Within r2SCAN+rVV10, RePOCl8 (Pnma) is found to have a local magnetic moment on Re of 1.04 μ_B.
Within r2SCAN meta-GGA, GdInF6 (Fm-3m) is found to have a local magnetic moment on Gd of 6.84 μ_B.
K2PuO2Cl4 (C2/m) was studied in r2SCAN+U, where its local magnetic moment on Pu equals 1.63 μ_B and its local magnetic moment on O equals -0.11 μ_B.
Ba3Au (Pnma) was studied in r2SCAN meta-GGA, where its local magnetic moment on Au equals 0.04 μ_B.
Within r2SCAN meta-GGA, NaLi2NpCl6 (R3) is found to have a local magnetic moment on Np of 3.69 μ_B.
Within r2SCAN+U, CaCo(SeO4)2 (R-3) is found to have a local magnetic moment on Co of 2.65 μ_B.
Within r2SCAN meta-GGA, Ni5RuPt6 (Immm) is found to have a local magnetic moment on Ru of 1.51 μ_B.
Within r2SCAN+U, NiFePa2O8 (I-4) is found to have a local magnetic moment on Ni of -1.98 μ_B and a local magnetic moment on Fe of 3.85 μ_B.
Within r2SCAN meta-GGA, TiFePd2 (P4/mmm) is found to have a local magnetic moment on Ti of -0.87 μ_B, a local magnetic moment on Fe of 2.90 μ_B and a local magnetic moment on Pd of 0.09 μ_B.
Eu3BiHf4O14 (R-3m) was studied in r2SCAN meta-GGA, where its local magnetic moment on Eu equals 5.99 μ_B.
Fr2NiBr5 (I4mm) was studied in r2SCAN+U+rVV10, where its local magnetic moment on Ni equals 1.27 μ_B.
Ba6NpO8 (Fm-3m) was studied in r2SCAN+U, where its local magnetic moment on Np equals 2.64 μ_B.
RbMoBr3Cl3 (Cm) was studied in r2SCAN+U+rVV10, where its local magnetic moment on Mo equals 0.86 μ_B.
Within r2SCAN meta-GGA, MoMnRhSi (F-43m) is found to have a local magnetic moment on Mo of -0.90 μ_B, a local magnetic moment on Mn of 3.11 μ_B and a local magnetic moment on Rh of 0.10 μ_B.
Within r2SCAN+rVV10, Cs2Lu7CCl18 (R-3) is found to have a local magnetic moment on C of -0.04 μ_B.
SrLa2Ru (R3m) was studied in r2SCAN meta-GGA, where its local magnetic moment on Ru equals 0.03 μ_B.
Within r2SCAN+rVV10, Cs2PuO2Br4 (C2/m) is found to have a local magnetic moment on Pu of 1.64 μ_B and a local magnetic moment on O of -0.10 μ_B.
Within r2SCAN+U, MnV5(PO4)6 (P1) is found to have a local magnetic moment on Mn of 4.06 μ_B.
Rb2Mn2USe6 (C2/m) was studied in r2SCAN+rVV10, where its local magnetic moment on Mn equals 4.14 μ_B and its local magnetic moment on U equals 1.58 μ_B.
Within r2SCAN+U+rVV10, YMnCl6 (C2) is found to have a local magnetic moment on Mn of 3.78 μ_B.
Li4TiIrO6 (C2) was studied in r2SCAN meta-GGA, where its local magnetic moment on Ir equals 0.47 μ_B.
Within r2SCAN+rVV10, CsPu2Cl8 (P4/mmm) is found to have a local magnetic moment on Pu of 4.41 μ_B and a local magnetic moment on Cl of -0.04 μ_B.
ScTi2Pd3 (Cmmm) was studied in r2SCAN meta-GGA, where its local magnetic moment on Sc equals -0.08 μ_B.
Within r2SCAN meta-GGA, Ca4SiBi (C2/c) is found to have a local magnetic moment on Bi of 0.03 μ_B.
FeNi2Zn (Cmmm) was studied in r2SCAN meta-GGA, where its local magnetic moment on Fe equals 3.11 μ_B, its local magnetic moment on Ni equals 0.62 μ_B and its local magnetic moment on Zn equals -0.03 μ_B.
Within r2SCAN meta-GGA, Zr3Fe8Ir (R3m) is found to have a local magnetic moment on Ir of 0.82 μ_B.
Ni9RhPt2 (P4/mmm) was studied in r2SCAN meta-GGA, where its local magnetic moment on Rh equals 0.89 μ_B and its local magnetic moment on Pt equals 0.35 μ_B.
RhPt12In3 (P4/mmm) was studied in r2SCAN meta-GGA, where its local magnetic moment on Rh equals 1.03 μ_B.
Within r2SCAN meta-GGA, Sr4RhGa (C2/c) is found to have a local magnetic moment on Ga of -0.07 μ_B.
NaBa3Os2O9 (P6_3/mmc) was studied in r2SCAN meta-GGA, where its local magnetic moment on Os equals 0.63 μ_B.
Within r2SCAN+U, Na4NiF6 (R-3c) is found to have a local magnetic moment on Ni of 1.73 μ_B and a local magnetic moment on F of 0.04 μ_B.